Simulation summary

1. tetragonal zirconium dioxide, Rh(Zr) defect: DD-RSH-CAM (remark: further charges may be stable) ZPL (e⁻ capture at q = 0) 3.89 eV, reorganisation energy λ for electron capture by a centre of charge 0 0.99 eV, mean phonon energy of the q → q − 1 electron-capture transition with q = 0 80 meV, Huang–Rhys factor (lower bound) for electron capture in the 0 charge state 12.3, classical barrier for nonradiative electron capture in the 0 charge state 2.11 eV, luminescence band maximum for radiative capture of an electron by the defect with charge 0 2.90 eV
2. tetragonal Ti3Pt4Bi2Sb2 in #121, T/K = 600: r²SCAN κ_L ∥ a (within one 100 nm grain) 2.7 W m⁻¹ K⁻¹, b-axis κ_ph within one 100 nm crystallite 2.7 W m⁻¹ K⁻¹, lattice thermal conductivity along the c axis within a single 100 nm grain 2.4 W m⁻¹ K⁻¹
3. rhombohedral NaSr3TaO6 in #167: the Bethe-Salpeter equation for an X-ray absorption spectrum (on r2SCAN's bands) O K-edge XANES first-peak cross section (BSE) 1.33 Mb
4. BaCaGa4 in Immm: r²SCAN reflection dip wavelength λ_dip 530 nm, dip reflectivity R_dip 30 %
5. monoclinic RbTaS3 in #11: r2SCAN+rVV10 density-of-states mass of conduction electrons 1.4 mₑ, electron effective density of states (Nc) at 300 K 4.3e+19 per cm³, energy of the next conduction band above the lowest one 1.28 eV, hole mass 0.92 mₑ, m_h* (DOS) 1.8 mₑ, hole effective density of states (Nv) at 300 K 6.1e+19 per cm³
6. monoclinic Mg4InGaP2N8 in #6: GGA-PBEsol electron band mass 0.30 mₑ
7. triclinic C10H2F4O2Te in #2: rVV10 (remark: without LO-TO splitting) highest phonon wavenumber at q = 0 (without LO–TO splitting) 3180 cm-1
8. rhombohedral Ag6Sn in #166: optB88-vdW (remark: doubtful: it includes the strain energy of another functional's geometry) formation energy 0.02 eV/atom